Calculated properties

With DFT-PBEsol, we obtain for Sr2NbTiO6 (space group I4/m) a cell volume (20 atoms) of 247.2 Å³.

Calculations on CsCl-type CoZr with r²SCANh yield a unit cell volume of 33.72 Å³ and a number of formula units Z of 1.

With PET-OMat-S (machine-learned potential), we obtain for Y3TiN (space group Pm-3m) a unit-cell volume of 112.6 Å³, a number of formula units Z of 1 and a volume per atom of 22.53 Å³.

Calculations on half-Heusler PdSbSc with DFT (LDA) yield a unit-cell volume of 241.7 Å³ and a number of atoms in the cell of 12.

With DFT-r2SCAN, we obtain for Ge2IrO6 (space group Pmn21) a cell volume V (18 atoms) of 176.4 Å³.

Calculations on monoclinic Al2O11Te4 (space group P21/c) with r²SCAN+rVV10 yield a unit cell volume of 479.4 Å³ and a number of atoms in the cell of 34.

Calculations on rhombohedral W2Be10C7 (tungsten beryllium carbide) (space group R3m) with r²SCAN+rVV10 yield a unit cell volume (hexagonal axes) of 424.1 Å³, a number of atoms in the cell of 57 and a volume per atom of 7.440 Å³.

Calculations on orthorhombic Ba2NaO12Sr2Ta3 (space group Fmmm) with MACE-MPA-0 (machine-learned potential) yield a volume of the unit cell of 1143 Å³ and a number of atoms in the cell of 80.

Calculations on orthorhombic Cl2O2Te (space group Fdd2) with HSE06+D3(BJ) yield a unit cell volume of 965.8 Å³ and a number of atoms in the cell of 40.

With PBE+D3(BJ), we obtain for monoclinic Bi2Sb2SeTe5 (space group P2/m) a unit cell volume of 318.9 Å³ and a number of atoms in the cell of 10.

With MACE-MPA-0 (machine-learned potential), we obtain for monoclinic O6Si2Sn (space group C2) a cell volume (Z = 2) of 268.1 Å³.

Calculations on tetragonal MoBe12 intermetallic (space group I4/mmm) with DFT-r2SCAN yield a unit cell volume (26 atoms) of 218.1 Å³ and a volume per atom of 8.390 Å³.